r²SCAN+rVV10 predicts that C8H10N4NiO6 (space group #14) has a theoretical band gap of 3.4 eV.
r²SCAN+rVV10 gives B1 yttrium bismuthide(1 1 0) surface (a half layer of YBi termination above YBi) a tensile surface stress averaged over directions of 0.7 N/m.
r²SCAN+rVV10 gives Br6 La1 Sr1 Tl1 (space group #163) a formation energy of -2.0 eV per atom.
PET-OMat-S (machine-learned potential) predicts that Ge5 S1 Se2 Te2 (space group #166) has a bulk modulus of 51 GPa.
EAM (force field) predicts that Co4 Cu1 Ta1 (space group #216) (+3% biaxial strain in the (001) plane) has a volume of 13 Å³ per atom.
DFT (r2SCAN) gives Ge2 Li3 Sc3 Sn1 (space group #189) an electrons per atom (filled shells, Ge 4s) of 1.5, a band centre from the Fermi level (filled shells, Ge 4s) of -8.44 eV, an electrons per atom (filled shells, Ge 4p) of 3.6 and a band centre from the Fermi level (filled shells, Ge 4p) of -2.16 eV.
DFT-PBEsol gives hexagonal WC (space group P-6m2) (+6.75% shear strain between [0001] and [11-20]) a density of states within about 0.2 eV of the Fermi level of 0.160 states/eV per atom, a mean Fermi velocity of 5.281 10⁵ m/s, an energy relative to the unstrained cell of 46.70 meV/atom and a shear stress of 21.26 GPa.
DFT (r2SCAN) gives As1 Ca4 Cl1 Se2 (space group #139) a volume of 26 Å³ per atom.